DFT (PBEsol) predicts that gallium arsenide (R3̄m, No. 166) has a cell volume V (hexagonal axes) of 276.3 Å³ and a number of formula units Z of 6.
DFT (PBEsol) predicts that TiWO₅ (I4mm, No. 107) has a unit cell volume of 243.4 Å³, a number of formula units Z of 2 and a volume per atom of 17.39 Å³.
r2SCAN meta-GGA gives V4Ga3 (I4/mmm) a cell volume V of 202.6 Å³ and a number of atoms in the cell of 14.
r2SCAN meta-GGA gives CaMgZn₁₀ (Pmmm, No. 47) a unit cell volume (Z = 1) of 197.6 Å³.
r2SCAN meta-GGA predicts that MAX-phase Ta₂GaC has a unit cell volume of 113.3 Å³ and a number of atoms in the cell of 8.
r2SCAN+SOC gives Hf₃MoC₄ (I4/mmm, No. 139) a conventional cell volume (Z = 2) of 189.2 Å³ and a volume per atom of 11.83 Å³.
HSE06 hybrid DFT predicts that cadmium hexafluorozirconate (P3̄1c, No. 163) has a cell volume (16 atoms) of 276.9 Å³.
DFT (PBE) predicts that VMoAs₂ (P3m1, No. 156) has a volume of the unit cell (Z = 2) of 126.4 Å³.
CHGNet 0.3.0 (machine-learned potential) predicts that NbW₂Si₆ (Fmmm, No. 69) has a volume of the unit cell of 506.8 Å³ and a number of formula units Z of 4.
DFT (PBEsol) predicts that ZrVCo (Imma, No. 74) has a cell volume V (Z = 4) of 174.5 Å³.
MACE-MPA-0 (machine-learned potential) gives BaSrHf₃Se₈ (Cm, No. 8) a volume of the conventional unit cell of 792.7 Å³ and a number of formula units Z of 2.
DFT (PBEsol) predicts that Ti₃GaC (Pm3̄m, No. 221) has a cell volume of 69.80 Å³ and a number of formula units Z of 1.